{"compound": "ordered Sr1.75Ca0.25N", "space_group": "R3m, #160", "method": "r²SCAN", "lowest zone-centre optic mode frequency (negative when imaginary) [cm^-1]": 89.62}
{"compound": "Hf4CoAl", "space_group": "I422, #97", "method": "PET-OMat-S (machine-learned potential)", "lowest zone-centre optic mode frequency (negative when imaginary) [cm^-1]": -48.29}
{"compound": "NaAuF2", "space_group": "P63/mmc, #194", "method": "vdW-DF", "lowest zone-centre optic mode frequency (negative when imaginary) [cm^-1]": -44.98}
{"compound": "CsGeSbBr6", "space_group": "P312, #149", "method": "GGA-PBEsol", "lowest zone-centre optic mode frequency (negative when imaginary) [cm^-1]": 14.24, "relative permittivity εr (electronic contribution, averaged over directions)": 3.941, "directionally averaged long-wavelength refractive index": 1.985, "double refraction (ne − no)": -0.316}
{"compound": "lanthanum phosphate (LaPO4)", "space_group": "I41/a, #88", "method": "HSE", "lowest zone-centre optic mode frequency (negative when imaginary) [cm^-1]": 102.0}
{"compound": "K2Ag2TiS4", "space_group": "C222, #21", "method": "PET-MAD-S 1.6 (machine-learned potential)", "lowest zone-centre optic mode frequency (negative when imaginary) [cm^-1]": 26.10}
{"compound": "Pd2AuAl", "space_group": "P4/mmm, #123", "method": "PET-OMat-S (machine-learned potential)", "lowest zone-centre optic mode frequency (negative when imaginary) [cm^-1]": 82.02}
{"compound": "CaSb2HfO6", "space_group": "R3", "system": "on the lattice of CaSb2TiO6", "method": "GGA-PBEsol", "lowest zone-centre optic mode frequency (negative when imaginary) [cm^-1]": 92.12, "relative permittivity εr (electronic contribution, averaged over directions)": 5.088, "directionally averaged long-wavelength refractive index": 2.256, "double refraction (ne − no)": -0.087}
{"compound": "NaCa2SbO", "space_group": "P4/mmm", "method": "MACE-MPA-0+D3(BJ) (machine-learned potential)", "lowest zone-centre optic mode frequency (negative when imaginary) [cm^-1]": 117.3}
{"compound": "Ca4Ag3Ge", "space_group": "R-3m", "method": "SevenNet-l3i5 (machine-learned potential)", "lowest zone-centre optic mode frequency (negative when imaginary) [cm^-1]": 51.45}
{"compound": "Y2CuIn", "space_group": "P4/mmm, #123", "method": "GGA-PBEsol", "lowest zone-centre optic mode frequency (negative when imaginary) [cm^-1]": 99.87, "phonon-limited in-plane resistivity ρab at 300 K [micro-ohm cm]": 50.69, "ρph(300 K) along c [micro-ohm cm]": 42.75, "total EPC strength λ": 0.454, "mean free path le of conduction electrons at 300 K [nm]": 3.551}
{"compound": "ZrO2", "space_group": "Pca21", "system": "+0.5% biaxial strain in the (010) plane", "method": "GGA-PBEsol", "lowest zone-centre optic mode frequency (negative when imaginary) [cm^-1]": 123.5, "relative permittivity εr (electronic contribution, averaged over directions)": 5.519, "directionally averaged long-wavelength refractive index": 2.349, "measured": "unstrained ZrO2 (phase not stated): electronic permittivity = 4.8 (refractive index squared), refractive index = 2.2 (average index)"}
{"compound": "Ni6SiAs", "space_group": "P4/mmm, #123", "method": "PET-OMat-S (machine-learned potential)", "lowest zone-centre optic mode frequency (negative when imaginary) [cm^-1]": 121.8}
{"compound": "WAl2Cu", "space_group": "P4/mmm, #123", "method": "EAM (force field)", "remark": "doubtful: it relaxed to a cell whose proportions differ from the given one's by over 8%", "lowest zone-centre optic mode frequency (negative when imaginary) [cm^-1]": 77.37}
{"compound": "LaLuCo2Si2", "space_group": "Imma, #74", "method": "PET-OMat-S (machine-learned potential)", "remark": "doubtful: it relaxed to a cell whose proportions differ from the given one's by over 8%", "lowest zone-centre optic mode frequency (negative when imaginary) [cm^-1]": 81.32}
{"compound": "BaRhIrGa2", "space_group": "I-4m2, #119", "method": "GGA-PBEsol", "lowest zone-centre optic mode frequency (negative when imaginary) [cm^-1]": 91.48, "phonon-limited in-plane resistivity ρab at 300 K [micro-ohm cm]": 33.15, "ρph(300 K) along c [micro-ohm cm]": 38.79, "total EPC strength λ": 0.231, "mean free path le of conduction electrons at 300 K [nm]": 12.03}
{"compound": "SrCdOSe", "space_group": "P63mc, #186", "method": "MACE-MPA-0 (machine-learned potential)", "lowest zone-centre optic mode frequency (negative when imaginary) [cm^-1]": 37.58}
{"compound": "Pt7Ga", "space_group": "Fm-3m, #225", "method": "PET-OMat-S (machine-learned potential)", "lowest zone-centre optic mode frequency (negative when imaginary) [cm^-1]": 30.29}
{"compound": "Ca3PbS4", "space_group": "P4/mmm", "method": "GGA-PBEsol", "lowest zone-centre optic mode frequency (negative when imaginary) [cm^-1]": 52.34}
{"compound": "GaAl2P2As", "space_group": "P3m1", "system": "+2% uniaxial strain along [11-20]", "method": "GGA-PBEsol", "lowest zone-centre optic mode frequency (negative when imaginary) [cm^-1]": 66.58, "orientation-averaged phonon thermal conductivity at 300 K [W/(m·K)]": 36.10, "lattice thermal conductivity perpendicular to the c axis at 300 K [W/(m·K)]": 40.45, "κL along the c axis at 300 K [W/(m·K)]": 27.39, "lattice thermal conductivity (κxx + κyy + κzz)/3 at 300 K with one isotope per element [W/(m·K)]": 36.56}
{"compound": "ordered Cd0.2Hg0.6Zn0.2Se", "space_group": "Imm2, #44", "method": "GGA-PBEsol", "lowest zone-centre optic mode frequency (negative when imaginary) [cm^-1]": 19.56}
{"compound": "VWSe2Te2", "space_group": "P3m1", "method": "rVV10", "lowest zone-centre optic mode frequency (negative when imaginary) [cm^-1]": 20.42}
{"compound": "Ga2Al4N5P", "space_group": "P3m1, #156", "system": "(11-20) in-plane biaxial strain of +2.25%", "method": "GGA-PBEsol", "lowest zone-centre optic mode frequency (negative when imaginary) [cm^-1]": 69.69}
{"compound": "SrYPtGa", "space_group": "Amm2, #38", "method": "PET-OMAD-S (machine-learned potential)", "lowest zone-centre optic mode frequency (negative when imaginary) [cm^-1]": 81.65}